Within PET-MAD-S 1.6 (machine-learned potential), SrPbTiSnO6 (R3m, No. 160) is found to have a cell volume V (hexagonal axes) of 383.7 Å³ and a number of formula units Z of 3.
YScS3 (C2/m, No. 12) was studied in rVV10, where its cell volume V (Z = 4) equals 472.3 Å³.
Within rSCAN, layered LiCoO2 (R-3m) is found to have a cell volume V (hexagonal axes) of 95.05 Å³ and a number of atoms in the cell of 12.
CsRbI2 (P4/mmm, No. 123) was studied in PBEsol, where its cell volume V equals 210.6 Å³ and its number of atoms in the cell equals 4.
TiRhZn6 (P-6m2, No. 187) was studied in r²SCAN, where its cell volume V (Z = 1) equals 111.6 Å³ and its volume per atom equals 13.95 Å³.
CsSeO4 (I41/amd, No. 141) was studied in MACE-MPA-0 (machine-learned potential) (remark: doubtful: it relaxed to a cell whose proportions differ from the given one's by over 8%), where its cell volume V equals 571.5 Å³ and its number of formula units Z equals 4.
Within HSE06, Na3PS3 (R3m) is found to have a cell volume V (hexagonal axes, Z = 3) of 475.3 Å³.
Within HSE06, perovskite lanthanum tungsten nitride is found to have a cell volume V (hexagonal axes, Z = 6) of 384.9 Å³ and a volume per atom of 12.83 Å³.
Cu5Si (P-62m) was studied in r²SCAN+rVV10, where its cell volume V equals 68.34 Å³ and its number of formula units Z equals 1.
Within r²SCAN, CsZnTlCl4 (I4mm, No. 107) is found to have a cell volume V (Z = 2) of 418.5 Å³ and a volume per atom of 29.89 Å³.
Within PBEsol, TiPt3Al5 (Imm2, No. 44) is found to have a cell volume V of 311.7 Å³ and a number of atoms in the cell of 18.
Within PET-OMat-S (machine-learned potential), Ir8Fe (I4/mmm) is found to have a cell volume V of 254.3 Å³, a number of formula units Z of 2 and a volume per atom of 14.13 Å³.
SrCaPb (F-43m, No. 216) was studied in r²SCAN, where its cell volume V equals 479.6 Å³ and its number of formula units Z equals 4.
YZrF7 (Imma) was studied in PBE, where its cell volume V equals 777.6 Å³, its number of formula units Z equals 4 and its volume per atom equals 21.60 Å³.
Within r²SCAN+rVV10, ZrGe8Si3Se24 (P1, No. 1) is found to have a cell volume V of 973.8 Å³, a number of atoms in the cell of 36 and a volume per atom of 27.05 Å³.
hcp Rh (P63/mmc) was studied in LDA, where its cell volume V equals 26.66 Å³ and its number of atoms in the cell equals 2.
Within PBEsol, ZrMn2Cu3 (P4/mmm, No. 123) is found to have a cell volume V of 82.45 Å³, a number of formula units Z of 1 and a volume per atom of 13.74 Å³.
MoSSe (P-6m2, No. 187) was studied in PET-MAD-S 1.6+D3(BJ) (machine-learned potential), where its cell volume V (Z = 2) equals 114.8 Å³ and its volume per atom equals 19.14 Å³.
Cs2LiLaF6 (Fm-3m, No. 225) was studied in SevenNet-0 (machine-learned potential), where its cell volume V equals 759.8 Å³ and its number of formula units Z equals 4.
Pt2Si3 (P63/mmc) was studied in PET-OMat-S (machine-learned potential), where its cell volume V equals 163.0 Å³ and its number of formula units Z equals 2.
Zr3Bi2Sb (Cmcm, No. 63) was studied in r²SCAN, where its cell volume V (24 atoms) equals 595.3 Å³.
Within PBE+U, Cs6Ni2O5 (C2/m, No. 12) is found to have a cell volume V of 679.1 Å³ and a number of formula units Z of 2.
Within r²SCAN+rVV10, CsSbO2 (C2/c, No. 15) is found to have a cell volume V (Z = 4) of 369.0 Å³.
Ba3Ni4C16 (Fmmm, No. 69) was studied in r²SCAN+rVV10, where its cell volume V equals 1312 Å³ and its number of formula units Z equals 4.